Calculated properties

[DFT (r2SCAN)] La5RuPt2 (space group No. 12): DOS at E_F with SOC = 0.73 per eV per atom, SOC-corrected cohesive energy = 5.17 eV per atom
[DFT (r2SCAN)] Cu3SbSe4 (space group No. 215): DOS at E_F with SOC = 0.27 per eV per atom
[r²SCAN+rVV10] La5SbSe4 (space group No. 71): DOS at E_F with SOC = 0.56 per eV per atom
[DFT (r2SCAN)] Mn3Pd12Sb (space group No. 123): DOS at E_F with SOC = 0.61 per eV per atom
[DFT (r2SCAN)] Ta5Cr (space group C2/m): DOS at E_F with SOC = 1.12 per eV per atom, SOC-corrected cohesive energy = 6.78 eV per atom
[DFT (r2SCAN)] Sc5IrPt4 (space group No. 123): DOS at E_F with SOC = 0.48 per eV per atom, SOC-corrected cohesive energy = 5.94 eV per atom
[r²SCAN+rVV10] NTe2O7 (space group No. 62): DOS at E_F with SOC = 0.21 per eV per atom
[DFT (r2SCAN)] TaVRhPt (space group Pmmm): DOS at E_F with SOC = 0.55 per eV per atom, SOC-corrected cohesive energy = 6.25 eV per atom